Simulation summary

Calculations on amorphous Hf30.2Al3.7O66 with r²SCAN+rVV10 (remark: a learned potential made the glass) yield a Cahill-Pohl minimum thermal conductivity at room temperature of 0.91 W/m-K, a high-temperature limit of the Cahill-Pohl minimum thermal conductivity of 1.0 W/m-K, a v_L of 4.73 km s⁻¹ and a shear wave velocity of 2.46 km s⁻¹.
With r²SCAN+rVV10, we obtain for amorphous IGTO (Sn:In:Ga = 69:19:12) (remark: a learned potential made the glass) a Cahill-Pohl minimum thermal conductivity at room temperature of 0.97 W/m-K, a high-temperature limit of the Cahill-Pohl minimum thermal conductivity of 1.1 W/m-K, a v_L of 5.23 km s⁻¹ and a shear wave velocity of 2.71 km s⁻¹.
With r²SCAN+rVV10, we obtain for amorphous IGTO (In:Ga:Sn = 77:17:6) (remark: a learned potential made the glass) a Cahill-Pohl minimum thermal conductivity at room temperature of 0.92 W/m-K, a high-temperature limit of the Cahill-Pohl minimum thermal conductivity of 1.0 W/m-K, a v_L of 5.11 km s⁻¹ and a shear wave velocity of 2.53 km s⁻¹.
Calculations on amorphous Hf19.5Y16.6O63.9 with r²SCAN+rVV10 (remark: a learned potential made the glass) yield a Cahill-Pohl minimum thermal conductivity at room temperature of 0.90 W/m-K, a high-temperature limit of the Cahill-Pohl minimum thermal conductivity of 1.0 W/m-K, a v_L of 4.89 km s⁻¹ and a shear wave velocity of 2.53 km s⁻¹.
Calculations on amorphous indium-antimony-tellurium (11 at.% In, 12 at.% Sb and 77 at.% Te) with r²SCAN+rVV10 (remark: a learned potential made the glass; its conductivities tend to be high) yield a Cahill-Pohl minimum thermal conductivity at room temperature of 0.23 W/m-K, a high-temperature limit of the Cahill-Pohl minimum thermal conductivity of 0.23 W/m-K, a v_L of 2.21 km s⁻¹ and a shear wave velocity of 1.17 km s⁻¹.
Calculations on amorphous Si:H (50 at.% H, ρ = 2.073 g/cm³) with r²SCAN+rVV10 (remark: a learned potential made the glass) yield a Cahill-Pohl minimum thermal conductivity at room temperature of 1.3 W/m-K, a high-temperature limit of the Cahill-Pohl minimum thermal conductivity of 1.6 W/m-K, a v_L of 6.95 km s⁻¹ and a shear wave velocity of 3.75 km s⁻¹.
With r²SCAN+rVV10, we obtain for amorphous Ga26Ge20Se54 (remark: a learned potential made the glass; its conductivities tend to be high) a Cahill-Pohl minimum thermal conductivity at room temperature of 0.40 W/m-K, a high-temperature limit of the Cahill-Pohl minimum thermal conductivity of 0.41 W/m-K, a v_L of 3.04 km s⁻¹ and a shear wave velocity of 1.69 km s⁻¹.
Calculations on amorphous La21Zr15.8O63.2 with r²SCAN+rVV10 (remark: a learned potential made the glass) yield a Cahill-Pohl minimum thermal conductivity at room temperature of 0.83 W/m-K, a high-temperature limit of the Cahill-Pohl minimum thermal conductivity of 0.91 W/m-K, a v_L of 5.01 km s⁻¹ and a shear wave velocity of 2.53 km s⁻¹.